Computed values

| formula | symmetry | method | result |
|---|---|---|---|
| MgSn5O6 | Pmm2 | SevenNet-l3i5+D3(BJ) (machine-learned potential) | cell volume V (12 atoms) 210.1 Å³; volume per atom 17.51 Å³ |
| Pb3ZnS2Se2 | Cm | r2SCAN+rVV10 | cell volume V 490.9 Å³; number of formula units Z 2; volume per atom 30.68 Å³ |
| Na2SrCoO4 | I-4 | DFT (r2SCAN) | cell volume V (16 atoms) 212.0 Å³ |
| LuSeS2 | Cmcm | vdW-DF3-opt2 | cell volume V (16 atoms) 317.4 Å³ |
| chalcopyrite MgGeAs2 | - | DFT (r2SCAN) | cell volume V (Z = 4) 395.5 Å³; volume per atom 24.72 Å³ |
| Pb2SSe | P4/nmm | r2SCAN+rVV10 | cell volume V 220.8 Å³; number of formula units Z 2 |
| Y3As2Bi | P-3m1 | DFT (PBEsol) | cell volume V 154.5 Å³; number of atoms in the cell 6 |
| Al2NP | R3m | DFT (r2SCAN) | cell volume V (hexagonal axes, 12 atoms) 179.7 Å³ |
| Ni4GaGe | Pmc21 | DFT (r2SCAN) | cell volume V 137.3 Å³; number of formula units Z 2 |
| L12-ordered Fe3Pd | - | DFT (PBEsol) | cell volume V (4 atoms) 49.44 Å³ |
| Al4PN3 | Pm-3m | PET-OMAD-S (machine-learned potential) | cell volume V (Z = 1) 83.54 Å³ |
| Al2Ga2AsSb3 | Pmm2 | DFT-LDA | cell volume V 212.4 Å³; number of formula units Z 1 |
| Ca4In7RhO16 | Pm | DFT (r2SCAN) | cell volume V (28 atoms) 345.8 Å³ |
| Cu4Co3AlO8 | R-3m | r2SCAN+U | cell volume V (hexagonal axes) 473.3 Å³; number of formula units Z 3 |
| VTc2Ge | Fm-3m | DFT (r2SCAN) | cell volume V (16 atoms) 219.0 Å³; volume per atom 13.69 Å³ |
| Sr4H7F | P-43m | PET-MAD-S 1.6 (machine-learned potential) | cell volume V 197.1 Å³; number of formula units Z 1 |
| AlHTe | Immm | DFT (r2SCAN) | cell volume V 378.6 Å³; number of formula units Z 4 |
| Mg2Ni2Zn | P4/mbm | DFT (r2SCAN) | cell volume V 147.9 Å³; number of atoms in the cell 10 |
| HfZrAuCu | Cmm2 | BEEF-vdW | cell volume V (8 atoms) 151.0 Å³ |
| Cs3Ag | P21/m | DFT (r2SCAN) | cell volume V (8 atoms) 670.0 Å³ |
| Zr2HgAl | P4/mmm | DFT-LDA | cell volume V 75.93 Å³; number of atoms in the cell 4 |
| CaPbNb2O6 | P4mm | MACE-MPA-0 (machine-learned potential) | cell volume V (Z = 1) 135.8 Å³; volume per atom 13.58 Å³ |
| Pb2SbNbO6 | Pmm2 | MACE-MPA-0 (machine-learned potential) | cell volume V 167.1 Å³; number of formula units Z 1 |
| ZnCr2ZrSe6 | Cm | r2SCAN+rVV10 | cell volume V 457.2 Å³; number of atoms in the cell 20; volume per atom 22.86 Å³ |
| 1T-SnSSe | - | PBE+D3(BJ) | cell volume V (3 atoms) 71.75 Å³; volume per atom 23.92 Å³ |
| Ca4MgSe5 | R-3m | PET-OMAD-S (machine-learned potential) | cell volume V (hexagonal axes) 725.2 Å³; number of atoms in the cell 30 |
| LaAgTe | P4/nmm | DFT (PBEsol) | cell volume V 169.1 Å³; number of formula units Z 2 |
| In4GaPAs4 | R3m | PET-OMat-S (machine-learned potential) | cell volume V (hexagonal axes) 835.0 Å³; number of formula units Z 3 |
| Ga8P3As2Sb3 | P3m1 | PET-MAD-S 1.6 (machine-learned potential) | cell volume V 384.2 Å³; number of atoms in the cell 16; volume per atom 24.01 Å³ |
| Cs5P5Se12 | P-4 | DFT (PBE) | cell volume V 1599 Å³; number of formula units Z 2 |
| CsK2As7P4 | P21/c | r2SCAN+rVV10 | cell volume V (56 atoms) 1655 Å³ |
| Be2PN3 | Cmc21 | hybrid DFT (HSE06) | cell volume V 186.0 Å³; number of formula units Z 4 |